Simulation summary

Q: What does r2SCAN+rVV10 give for Li2CaCeF8 [I-4]?
A: The total magnetic moment is 0.00 μB per formula unit.

Task: estimate the r2SCAN result for Cd2SSe7Si3 [Cm].
Answer: total magnetic moment 0.00 μB per formula unit

Task: estimate the r2SCAN+rVV10 result for K2NiVCl6 (potassium nickel vanadium chloride) [I4/m].
Answer: net moment per formula unit 0.00 μB

Task: estimate the r2SCAN result for CeRu2P2 (cerium ruthenium phosphide) [I4/mmm] (remark: the magnetic order is undecided).
Answer: total spin moment 0.7 μB per formula unit

Q: What does r2SCAN give for GeO5SrZr [C2/c]?
A: The net moment is 0.00 μB/formula unit.

Q: What does r2SCAN give for FePdSb4 (iron palladium antimonide) [P21212]?
A: The net moment is 0.00 μB/formula unit.

Task: estimate the r2SCAN+rVV10 result for Ca2K2O7Si2 [P-31m].
Answer: magnetic moment per formula unit 0.00 μB

Q: What does PBEsol give for CoFeBi2O8 [Cmmm] (remark: another spin order may be lower)?
A: The magnetic moment is 4.26 μB per formula unit.

Task: estimate the r2SCAN result for C2LaLiO6 [C2/c].
Answer: net magnetic moment 0.00 μB/formula unit

Q: What does r2SCAN give for MoPt2Co intermetallic [Cmcm] (remark: other calculations of this phase find no net moment)?
A: The magnetic moment per formula unit is 1.82 μB.

Q: What does r2SCAN give for Ta18AgGe11 [C2]?
A: The magnetic moment is 0.00 μB/formula unit.

Task: estimate the r2SCAN result for Zr3Rh5 intermetallic [Cmcm].
Answer: total magnetic moment 0.00 μB/formula unit

Task: estimate the PBE result for Tm3Sc4S8 (thulium scandium sulfide) [P4/mmm] (remark: 4f moments left out).
Answer: total spin moment per formula unit 0.00 μB

Task: estimate the r2SCAN+rVV10 result for GdI6Sb [C2] (remark: the magnetic order is undecided).
Answer: magnetic moment per formula unit 7.00 μB

Task: estimate the r2SCAN+rVV10 result for AsCs4I [I41/amd].
Answer: total magnetic moment 0.00 μB per formula unit

Q: What does vdW-DF2 give for Fe2INaO6 [R3]?
A: The total magnetic moment is 0.00 μB per formula unit.